| compound | symmetry | case | functional | result | expt. |
|---|---|---|---|---|---|
| Be2Au2Th | I4/mmm, #139 | element: Au | PBEsol, harmonic | ω_upper/ω_lower for the first phonon band gap (PBEsol, 1 if none) 2.57; phonon zero-point energy (ZPE) with the PBEsol functional 36.1 meV per atom; PBEsol vibrational entropy S_vib at 298 K 181.5 J/(mol K); phonon band centre of the Au sublattice (DFT-PBEsol) 76 1/cm; mean force constant of Au (PBEsol) 84 N/m; PBEsol rms displacement of Au along one axis at 0 K 0.0359 angstrom | - |
| BaNdBi6 | Fm-3m | element: Nd | PBEsol, harmonic | ω_upper/ω_lower for the first phonon band gap (PBEsol, 1 if none) 1; phonon zero-point energy (ZPE) with the PBEsol functional 11.7 meV per atom; PBEsol vibrational entropy S_vib at 298 K 457.6 J/(mol K); PBEsol harmonic phonon heat capacity C_V at 298 K 197.6 J/(mol K); phonon band centre of the Nd sublattice (DFT-PBEsol) 52 1/cm; PBEsol rms displacement of Nd along one axis at 298 K 0.194 angstrom | - |
| TiHf2N3 | I4/mmm, #139 | - | PET-OMAD-S (machine-learned potential) | lowest optical phonon frequency at Γ (imaginary shown as negative) 121.8 1/cm; orientation-averaged linear thermal expansion coefficient α_L(300 K) 5.033 ppm/°C; thermodynamic Grüneisen parameter γ_th at 300 K 1.340; heat capacity at constant pressure (300 K) 115.92 J/(mol K); standard entropy at 298.15 K 120.42 J/(mol K) | - |
| KI | Fm-3m, #225 | - | PET-OMAD-S (machine-learned potential) | orientation-averaged linear thermal expansion coefficient α_L(300 K) 38.78 ppm/°C; thermodynamic Grüneisen parameter γ_th at 300 K 1.446; heat capacity at constant pressure (300 K) 51.84 J/(mol K); standard entropy at 298.15 K 109.82 J/(mol K) | linear thermal expansion coefficient 40.3 10⁻⁶/K (cubic), Grüneisen parameter 1.63 (298 K, thermal expansion), heat capacity 52.78 J/(mol K) (298 K), standard entropy 106.32 J/(mol K) (298.15 K) |
| defect chalcopyrite Ga2HgTe4 | - | - | DFT (PBEsol) | lowest optical phonon frequency at Γ (imaginary shown as negative) 42.22 1/cm; orientation-averaged linear thermal expansion coefficient α_L(300 K) 9.119 ppm/°C; thermodynamic Grüneisen parameter γ_th at 300 K 0.657; heat capacity at constant pressure (300 K) 170.10 J/(mol K); standard entropy at 298.15 K 317.66 J/(mol K) | - |
| B2 RhSc | - | - | DFT (PBEsol) | heat capacity at constant pressure (300 K) 47.28 J/(mol K); standard entropy at 298.15 K 62.50 J/(mol K) | - |
| NbBO4 | I41/amd, #141 | - | PBEsol, quasi-harmonic to first order, at constant pressure | heat capacity at constant pressure at 300 K by PBEsol 91.2 J/(mol K) | - |
| NbTi2B6 | R-3m, #166 | - | DFT (PBE) | orientation-averaged linear thermal expansion coefficient α_L(300 K) 5.096 ppm/°C; thermodynamic Grüneisen parameter γ_th at 300 K 1.398; heat capacity at constant pressure (300 K) 139.77 J/(mol K); standard entropy at 298.15 K 95.04 J/(mol K) | - |